Calculated properties

At the PET-OMat-S (machine-learned potential) level, Ca2MgMoO6 (I4/m) shows a volume of the conventional unit cell of 237.4 Å³ and a number of atoms in the cell of 20.
At the DFT (LDA) level, Ga5Sb4Bi (No. 8) shows a volume of the conventional unit cell (20 atoms) of 567.8 Å³ and a volume per atom of 28.39 Å³.
According to hybrid DFT (HSE06), Cd2Ca3Sb4 (No. 12) has a volume of the conventional unit cell (Z = 2) of 521.2 Å³.
According to DFT (r2SCAN), half-Heusler SnPdHf has a volume of the conventional unit cell (12 atoms) of 252.1 Å³.
According to DFT (r2SCAN), U3NaK4O12 (No. 229) has a volume of the conventional unit cell (Z = 2) of 644.8 Å³.
According to SOGGA, Na4Ni5Pd (Cm) has a volume of the conventional unit cell (Z = 2) of 343.0 Å³.
According to DFT (r2SCAN), Mg3Ge9B36C (No. 160) has a volume of the conventional unit cell (hexagonal axes) of 1495 Å³ and a number of atoms in the cell of 147.
According to DFT (LDA), SnGeSe2 (Pm) has a volume of the conventional unit cell of 95.84 Å³ and a number of atoms in the cell of 4.
At the DFT (r2SCAN) level, ZnCd4Se5 (No. 82) shows a volume of the conventional unit cell of 550.6 Å³ and a number of formula units Z of 2.
According to rigid-ion Morse (force field), Ba4Zr3SnO12 (P4/mmm) has a volume of the conventional unit cell of 292.1 Å³ and a number of formula units Z of 1.
At the r2SCAN+rVV10 level, InCaRbCl4 (No. 107) shows a volume of the conventional unit cell (14 atoms) of 446.9 Å³.
According to DFT (r2SCAN), Rh4Ag3SrO12 (No. 204) has a volume of the conventional unit cell (Z = 2) of 439.6 Å³.
At the SCAN level, Ir2VW (No. 123) shows a volume of the conventional unit cell (Z = 1) of 55.28 Å³ and a volume per atom of 13.82 Å³.
According to DFT-PBEsol, Ga2Zr4S (No. 12) has a volume of the conventional unit cell (14 atoms) of 264.8 Å³.
At the SCAN+rVV10 level, beta-ZrNBr shows a volume of the conventional unit cell (hexagonal axes) of 337.3 Å³ and a number of atoms in the cell of 18.
According to DFT (r2SCAN), Cu6Fe7Si3 (No. 123) has a volume of the conventional unit cell of 182.2 Å³ and a number of formula units Z of 1.
At the EAM (force field) level, AgPt6Zr (No. 123) shows a volume of the conventional unit cell of 129.0 Å³ and a number of formula units Z of 1.
According to r2SCAN+rVV10, PdAg2I6 (No. 162) has a volume of the conventional unit cell of 281.1 Å³, a number of atoms in the cell of 9 and a volume per atom of 31.23 Å³.
At the PET-OMAD-S (machine-learned potential) level, Al2GaInSb4 (No. 115) shows a volume of the conventional unit cell of 242.1 Å³ and a number of formula units Z of 1.
At the DFT (r2SCAN) level, Na2RbSbO4 (No. 121) shows a volume of the conventional unit cell (16 atoms) of 271.2 Å³.
According to r2SCAN+rVV10, Pb2ScNaO6 (No. 146) has a volume of the conventional unit cell (hexagonal axes) of 393.9 Å³, a number of formula units Z of 3 and a volume per atom of 13.13 Å³.
At the DFT-PBEsol level, Pt3Ag2Cu2 (P-1) shows a volume of the conventional unit cell of 101.4 Å³, a number of formula units Z of 1 and a volume per atom of 14.48 Å³.
According to DFT-PBEsol, heazlewoodite (Ni3S2) has a volume of the conventional unit cell (hexagonal axes) of 193.1 Å³ and a number of formula units Z of 3.
At the hybrid DFT (HSE06) level, Ni2MgO3 (No. 71) (remark: not the ground state) shows a volume of the conventional unit cell (12 atoms) of 110.4 Å³.